Calculated properties

Fe3CrSn2(PO4)6 (R3)
functional: r2SCAN+U shifted to the HSE06 gap
theoretical optical absorption onset relative to E_g: 0.74 eV
absorption threshold for vertical transitions at α = 10 μm⁻¹: 3.65 eV
linear absorption coefficient (direct transitions, 589 nm): 0.012 per μm
ideal solar cell efficiency for a 0.5 μm thick absorber with direct absorption only: 14.1 %

SrCu2S2 (I4/mmm)
functional: r2SCAN shifted to the HSE06 gap
theoretical optical absorption onset relative to E_g: 0.06 eV
absorption threshold for vertical transitions at α = 10 μm⁻¹: 2.77 eV
linear absorption coefficient (direct transitions, 589 nm): 0.00 per μm
ideal solar cell efficiency for a 0.5 μm thick absorber with direct absorption only: 18.0 %

Fe(SO4)2 (P1)
functional: r2SCAN+U shifted to the HSE06 gap
theoretical optical absorption onset relative to E_g: 0.01 eV
absorption threshold for vertical transitions at α = 10 μm⁻¹: 0.53 eV
linear absorption coefficient (direct transitions, 589 nm): 1.7 per μm
ideal solar cell efficiency for a 0.5 μm thick absorber with direct absorption only: 11.8 %

AgBiFe2O6(O2) (P1)
functional: r2SCAN+U shifted to the HSE06 gap
theoretical optical absorption onset relative to E_g: 0.12 eV
absorption threshold for vertical transitions at α = 10 μm⁻¹: 0.98 eV
linear absorption coefficient (direct transitions, 589 nm): 26 per μm
ideal solar cell efficiency for a 0.5 μm thick absorber with direct absorption only: 25.6 %

Sn2P2S6 (C2/m)
functional: r2SCAN+rVV10 shifted to the HSE06 gap
theoretical optical absorption onset relative to E_g: 0.76 eV
absorption threshold for vertical transitions at α = 10 μm⁻¹: 2.93 eV
linear absorption coefficient (direct transitions, 589 nm): 0.38 per μm
ideal solar cell efficiency for a 0.5 μm thick absorber with direct absorption only: 12.3 %

Cs2US2Br4 (C2/m)
functional: r2SCAN+rVV10 shifted to the HSE06 gap
theoretical optical absorption onset relative to E_g: 0.16 eV
absorption threshold for vertical transitions at α = 10 μm⁻¹: 2.84 eV
linear absorption coefficient (direct transitions, 589 nm): 0.00 per μm
ideal solar cell efficiency for a 0.5 μm thick absorber with direct absorption only: 8.4 %

Fr3RbNa2Bi2 (P3m1)
functional: r2SCAN+rVV10 shifted to the HSE06 gap
theoretical optical absorption onset relative to E_g: 0.28 eV
absorption threshold for vertical transitions at α = 10 μm⁻¹: 1.66 eV
linear absorption coefficient (direct transitions, 589 nm): 36 per μm
ideal solar cell efficiency for a 0.5 μm thick absorber with direct absorption only: 4.0 %

Ra2In2O5 (Ima2)
functional: r2SCAN shifted to the HSE06 gap
theoretical optical absorption onset relative to E_g: 0.57 eV
absorption threshold for vertical transitions at α = 10 μm⁻¹: 3.48 eV
linear absorption coefficient (direct transitions, 589 nm): 0.00 per μm
ideal solar cell efficiency for a 0.5 μm thick absorber with direct absorption only: 9.6 %

NiSiSe (Pca21)
functional: r2SCAN shifted to the HSE06 gap
theoretical optical absorption onset relative to E_g: 0.59 eV
absorption threshold for vertical transitions at α = 10 μm⁻¹: 1.38 eV
linear absorption coefficient (direct transitions, 589 nm): 45 per μm
ideal solar cell efficiency for a 0.5 μm thick absorber with direct absorption only: 5.5 %

TlPtF6 (R-3)
functional: r2SCAN shifted to the HSE06 gap
theoretical optical absorption onset relative to E_g: 0.12 eV
absorption threshold for vertical transitions at α = 10 μm⁻¹: 2.86 eV
linear absorption coefficient (direct transitions, 589 nm): 0.00 per μm
ideal solar cell efficiency for a 0.5 μm thick absorber with direct absorption only: 8.6 %

Na2PtC2 (P-3m1)
functional: r2SCAN shifted to the HSE06 gap
theoretical optical absorption onset relative to E_g: 0.31 eV
ideal solar cell efficiency for a 0.5 μm thick absorber with direct absorption only: 22.4 %

LiCa2NS (P4/mmm)
functional: r2SCAN shifted to the HSE06 gap
theoretical optical absorption onset relative to E_g: 0.07 eV
absorption threshold for vertical transitions at α = 10 μm⁻¹: 3.68 eV
linear absorption coefficient (direct transitions, 589 nm): 0.47 per μm
ideal solar cell efficiency for a 0.5 μm thick absorber with direct absorption only: 16.8 %

Fe5Si3O12 (Cc)
functional: r2SCAN+U shifted to the HSE06 gap
theoretical optical absorption onset relative to E_g: 0.21 eV
absorption threshold for vertical transitions at α = 10 μm⁻¹: 4.17 eV
linear absorption coefficient (direct transitions, 589 nm): 0.00 per μm
ideal solar cell efficiency for a 0.5 μm thick absorber with direct absorption only: 6.8 %

FrSm2CuS4 (Cmcm)
functional: r2SCAN+rVV10 shifted to the HSE06 gap
remark: 4f levels left out
theoretical optical absorption onset relative to E_g: 1.37 eV
absorption threshold for vertical transitions at α = 10 μm⁻¹: 3.40 eV
linear absorption coefficient (direct transitions, 589 nm): 0.64 per μm
ideal solar cell efficiency for a 0.5 μm thick absorber with direct absorption only: 11.5 %

K2TcOCl5 (Pnma)
functional: r2SCAN+rVV10 shifted to the HSE06 gap
theoretical optical absorption onset relative to E_g: 0.03 eV
absorption threshold for vertical transitions at α = 10 μm⁻¹: 3.68 eV
linear absorption coefficient (direct transitions, 589 nm): 0.00 per μm
ideal solar cell efficiency for a 0.5 μm thick absorber with direct absorption only: 10.9 %

BaAg2SiTe2Se2 (C2)
functional: r2SCAN+rVV10 shifted to the HSE06 gap
theoretical optical absorption onset relative to E_g: 1.15 eV
absorption threshold for vertical transitions at α = 10 μm⁻¹: 2.80 eV
linear absorption coefficient (direct transitions, 589 nm): 1.1 per μm
ideal solar cell efficiency for a 0.5 μm thick absorber with direct absorption only: 11.6 %

AgAuAl2Te4 (I-4)
functional: r2SCAN+rVV10 shifted to the HSE06 gap
theoretical optical absorption onset relative to E_g: 0.18 eV
absorption threshold for vertical transitions at α = 10 μm⁻¹: 2.63 eV
linear absorption coefficient (direct transitions, 589 nm): 3.5 per μm
ideal solar cell efficiency for a 0.5 μm thick absorber with direct absorption only: 25.3 %

seligmannite (PbCuAsS3)
functional: r2SCAN shifted to the HSE06 gap
theoretical optical absorption onset relative to E_g: 0.49 eV
absorption threshold for vertical transitions at α = 10 μm⁻¹: 2.69 eV
linear absorption coefficient (direct transitions, 589 nm): 0.52 per μm
ideal solar cell efficiency for a 0.5 μm thick absorber with direct absorption only: 15.3 %

Sr2FeO4 (P21/c)
functional: r2SCAN+U shifted to the HSE06 gap
theoretical optical absorption onset relative to E_g: 0.03 eV
absorption threshold for vertical transitions at α = 10 μm⁻¹: 2.58 eV
linear absorption coefficient (direct transitions, 589 nm): 0.00 per μm
ideal solar cell efficiency for a 0.5 μm thick absorber with direct absorption only: 11.7 %

C8HKN4O2 (P21/c)
functional: r2SCAN+rVV10 shifted to the HSE06 gap
theoretical optical absorption onset relative to E_g: 0.17 eV
absorption threshold for vertical transitions at α = 10 μm⁻¹: 2.38 eV
linear absorption coefficient (direct transitions, 589 nm): 0.00 per μm
ideal solar cell efficiency for a 0.5 μm thick absorber with direct absorption only: 12.4 %

CrIrI6 (C2)
functional: r2SCAN+U+rVV10 shifted to the HSE06 gap
theoretical optical absorption onset relative to E_g: 0.14 eV
absorption threshold for vertical transitions at α = 10 μm⁻¹: 2.23 eV
linear absorption coefficient (direct transitions, 589 nm): 7.7 per μm
ideal solar cell efficiency for a 0.5 μm thick absorber with direct absorption only: 23.0 %

K2Hg3Si2S8 (C2)
functional: r2SCAN+rVV10 shifted to the HSE06 gap
theoretical optical absorption onset relative to E_g: 0.91 eV
absorption threshold for vertical transitions at α = 10 μm⁻¹: 3.59 eV
linear absorption coefficient (direct transitions, 589 nm): 0.00 per μm
ideal solar cell efficiency for a 0.5 μm thick absorber with direct absorption only: 1.5 %

RbAlP2Se7 (C2)
functional: r2SCAN+rVV10 shifted to the HSE06 gap
theoretical optical absorption onset relative to E_g: 0.03 eV
absorption threshold for vertical transitions at α = 10 μm⁻¹: 2.81 eV
linear absorption coefficient (direct transitions, 589 nm): 0.00 per μm
ideal solar cell efficiency for a 0.5 μm thick absorber with direct absorption only: 13.1 %

BaCe2O4 (Pnma)
functional: r2SCAN+U shifted to the HSE06 gap
theoretical optical absorption onset relative to E_g: 0.36 eV
absorption threshold for vertical transitions at α = 10 μm⁻¹: 6.14 eV
linear absorption coefficient (direct transitions, 589 nm): 0.23 per μm
ideal solar cell efficiency for a 0.5 μm thick absorber with direct absorption only: 13.1 %

Tl2ICl (R3m)
functional: r2SCAN shifted to the HSE06 gap + spin-orbit coupling
theoretical optical absorption onset relative to E_g: 0.33 eV
absorption threshold for vertical transitions at α = 10 μm⁻¹: 3.14 eV
linear absorption coefficient (direct transitions, 589 nm): 0.00 per μm
ideal solar cell efficiency for a 0.5 μm thick absorber with direct absorption only: 8.5 %

Ca6Te5Se (C2/m)
functional: r2SCAN+rVV10 shifted to the HSE06 gap
theoretical optical absorption onset relative to E_g: 1.00 eV
absorption threshold for vertical transitions at α = 10 μm⁻¹: 3.51 eV
linear absorption coefficient (direct transitions, 589 nm): 0.00 per μm
ideal solar cell efficiency for a 0.5 μm thick absorber with direct absorption only: 1.7 %

C20H15ClN2O (P-1)
functional: r2SCAN+rVV10 shifted to the HSE06 gap
theoretical optical absorption onset relative to E_g: 0.00 eV
linear absorption coefficient (direct transitions, 589 nm): 0.00 per μm
ideal solar cell efficiency for a 0.5 μm thick absorber with direct absorption only: 13.9 %

Ho2SiI2 (R-3m)
functional: r2SCAN+rVV10 shifted to the HSE06 gap
remark: 4f levels left out
theoretical optical absorption onset relative to E_g: 0.45 eV
absorption threshold for vertical transitions at α = 10 μm⁻¹: 0.85 eV
ideal solar cell efficiency for a 0.5 μm thick absorber with direct absorption only: 6.4 %

C12H10CuIN6 (P-1)
functional: r2SCAN+rVV10 shifted to the HSE06 gap
theoretical optical absorption onset relative to E_g: 0.06 eV
absorption threshold for vertical transitions at α = 10 μm⁻¹: 3.34 eV
linear absorption coefficient (direct transitions, 589 nm): 0.00 per μm
ideal solar cell efficiency for a 0.5 μm thick absorber with direct absorption only: 14.8 %

La2MnFeO6 (C2/m)
functional: r2SCAN+U shifted to the HSE06 gap
theoretical optical absorption onset relative to E_g: 0.43 eV
absorption threshold for vertical transitions at α = 10 μm⁻¹: 3.08 eV
linear absorption coefficient (direct transitions, 589 nm): 0.00 per μm
ideal solar cell efficiency for a 0.5 μm thick absorber with direct absorption only: 7.8 %

Ca2CuRuO6 (C2)
functional: r2SCAN shifted to the HSE06 gap
theoretical optical absorption onset relative to E_g: 0.51 eV
absorption threshold for vertical transitions at α = 10 μm⁻¹: 1.55 eV
linear absorption coefficient (direct transitions, 589 nm): 55 per μm
ideal solar cell efficiency for a 0.5 μm thick absorber with direct absorption only: 18.9 %

Al3Te3I (Pnma)
functional: r2SCAN+rVV10 shifted to the HSE06 gap
theoretical optical absorption onset relative to E_g: 0.11 eV
absorption threshold for vertical transitions at α = 10 μm⁻¹: 3.37 eV
linear absorption coefficient (direct transitions, 589 nm): 0.00 per μm
ideal solar cell efficiency for a 0.5 μm thick absorber with direct absorption only: 9.1 %